PtRu<sub>2</sub>Hf<sub>3</sub> in P4/mmm by r2SCAN → states at Fermi level with spin-orbit coupling 0.58 per eV per atom, cohesive energy with spin-orbit coupling 6.79 eV/atom
Ga<sub>2</sub>Os in Fddd by r2SCAN → static dielectric constant 54.4
scheelite-type WBaO<sub>4</sub>(001) surface, terminated by 2 O, with BaW beneath, from the bulk band edges by r2SCAN → surface electron affinity 2.10 eV
AgBi2S3F in P21/m by r2SCAN → shear modulus 12.4 GPa, Young's modulus 33.9 GPa, Poisson ratio 0.37, density 6.97 g/cm³, hydrostatic bulk modulus 37.5 GPa, universal anisotropy index 4.4
α-TiY<sub>2</sub>O<sub>5</sub>(001) surface, YO-terminated, with O beneath by r2SCAN → outer atoms move out from slab middle (Y) -0.14 Å, outer atoms move out from slab middle (O) 0.04 Å
Er<sub>2</sub>CeRb<sub>3</sub>S<sub>6</sub> in C2/m by HSE06 (remark: 4f levels left out) → computed least direct gap 2.97 eV
InZnAgTe<sub>3</sub> in Cm, Zn-on-In antisite (Zn<sub>In</sub>) by r2SCAN+rVV10 with HSE06 band edges → transition level above valence band (0/-1) 0.03 eV, transition level below conduction band (0/-1) 0.99 eV
Ti<sub>2</sub>Mg<sub>2</sub>SrO<sub>7</sub> in Imm2 by r2SCAN (remark: signs depend on the cell's orientation) → second-harmonic coefficient (d33) -8.82 pm/V, second-harmonic coefficient (d31) -8.81 pm/V, second-harmonic coefficient (d32) -5.73 pm/V
MoYO<sub>3</sub> in Pnma by r2SCAN+U (remark: without LO-TO splitting) → highest zone-center phonon 676 cm⁻¹
Mg<sub>2</sub>GeSe<sub>4</sub> in I-42m by r2SCAN with spin–orbit coupling → valence spin splitting 0.00 meV, valence spin splitting coefficient α 0.10 eV Å, conduction spin splitting 0.00 meV
Ca<sub>5</sub>Ge<sub>2</sub>As<sub>6</sub> in Pbam by r2SCAN → band centre from the valence band top (filled shells, As 4p) -2.29 eV
LuAuGe in P63mc by r2SCAN → electrons per atom (filled shells, Ge 4s) 1.4, band centre from the Fermi level (filled shells, Ge 4s) -9.83 eV, electrons per atom (filled shells, Ge 4p) 3.2, band centre from the Fermi level (filled shells, Ge 4p) -3.99 eV
Te in C2/c by r2SCAN+D3(BJ) (remark: doubtful: the gap is so narrow that the bands may be crossed or inverted) → computed band gap 0.13 eV; vs measured: Te (hexagonal, P3121): band gap 0.33 eV
1T-NbSe2 in P-3m1 by Meep, on r2SCAN+rVV10 → wire-grid extinction ratio at 365 nm 16.2 dB, wire-grid transmittance at 365 nm 72 %
BiSrCsO<sub>3</sub> in P2<sub>1</sub>3, temperature: 300 by Boltzmann equation in PET-MAD, on a structure that the potential relaxed and DFT didn't → mean width of the phonons, as a share of their frequency, at 300 K by the Boltzmann equation in a learned potential 10.13 %
D019 GaTi<sub>3</sub> in P6<sub>3</sub>/mmc by G₀W₀@r2SCAN → lifetime of electrons at 2 eV by G0W0 3.5 fs, inelastic mean free path of electrons at 2 eV by G0W0 0.8 nm, inelastic mean free path of electrons at 5 eV by G0W0 0.3 nm, lifetime of holes at 2 eV by G0W0 2.9 fs, inelastic mean free path of holes at 2 eV by G0W0 0.6 nm
TlBiS2 in R3m, on the lattice of TlBiSe2 by PET-OMat-S (machine-learned potential) → lowest optical phonon at the zone centre (negative if imaginary) 28.66 cm⁻¹
Rh<sub>3</sub>Ba<sub>5</sub> in P6<sub>3</sub>/mcm by r2SCAN → plasma frequency 2.05 eV, rms Fermi velocity 3.02 ×10⁵ m/s, resistivity times mean free path 37.0 ×10⁻¹⁶ Ω m², lowest plasma frequency 1.84 eV, highest plasma frequency 2.43 eV, resistivity times mean free path along best axis 27.1 ×10⁻¹⁶ Ω m²
Tl<sub>3</sub>Pr<sub>5</sub>(110) surface in I4/mcm, terminated by a half layer of Pr, with Tl beneath by r2SCAN → work function 3.08 eV
Co<sub>2</sub>O<sub>5</sub>P in I4<sub>1</sub>/amd by r2SCAN+U → mean on site force constant (Co) 214 N/m, mean on site force constant (P) 940 N/m, mean on site force constant (O) 296 N/m
RbPt2Cd3 in P6/mmm by r2SCAN → formation energy -0.30 eV per atom
Ti<sub>6</sub>C<sub>5</sub>(10-1) surface in C2/m, Ti-terminated, with Ti<sub>4</sub>C<sub>5</sub> beneath by r2SCAN → work function 3.93 eV
D019 PtCo<sub>3</sub>, Mn as a dilute alloying solute by r2SCAN (remark: it replaces Co) → heat of solution at saturation 0.98 eV, change of volume 3.0 Å³ per solute atom, solute moment 3.5 μB
Mg3HfTi2Ir3Al3 in Imm2 by PBEsol → bulk modulus 157 GPa